DFT results

crystal	space group	case	theory	binding energy for single-B insertion [eV]	ΔV_rel(B_i) [Å^3]	change in total cell magnetisation on addition of one boron atom [μB]
hexagonal C3SiZr4	P63/mmc	boron at an interstitial site	r2SCAN	0.47	-1.0	0.00